CaPd2SiP (I4mm) by r²SCAN => volume 17.0 Å^3/atom
cubic yttrium palladium sulfide YPd₃S₄ (Pm3̄n) by r²SCAN => 11 component of the elastic stiffness tensor in Voigt notation 169 GPa, 12 component of the elastic stiffness tensor in Voigt notation 89.2 GPa, 44 component of the elastic stiffness tensor in Voigt notation 22.2 GPa